Simulation summary

With PBEsol+DMFT, we obtain for FeNi9Cu2 in P4/mmm (-2.4% uniaxial strain along [001]) a calculated band gap of 0.00 eV.

Calculations on Ag2GaSbTe4 in #5 with PET-OMat-S (machine-learned potential) yield a volume of 34.9 Å³ per atom.

With DFT (PBEsol), we obtain for AlAuS4Sn in #82 (remark: without LO-TO splitting) a top optical phonon of 435 cm⁻¹.

With r2SCAN+rVV10, we obtain for C13H13FN2OS in #2 an elastic constant (C45) of -0.6 GPa, an elastic constant (C46) of -0.2 GPa and an elastic constant (C56) of 0.0 GPa.